At the r2SCAN+rVV10 level, K2AgI3 (space group Pnma) shows an electron effective mass of 0.33 electron masses.
At the r2SCAN+U level, Rb3BaNi2F9 (space group P-3m1) shows an energy above hull of 60 meV/atom and a density of 4.50 g/cm³.
According to BLYP, tetragonal V$_3$Ir$_2$ (space group No. 123) has a formation energy of -0.43 eV per atom.
At the r²SCAN level, tetragonal CaScGa$_2$ (space group No. 123) shows a states at the Fermi level of 0.48 per eV per atom.